1. Sn4Si2TeSe2S5 (P1): G0W0@r²SCAN (with r²SCAN's spin-orbit coupling added) computed minimum direct band gap (G0W0+SOC) 2.27 eV, computed energy of the minimum direct gap above E_g in G₀W₀ with SO coupling 0.00 eV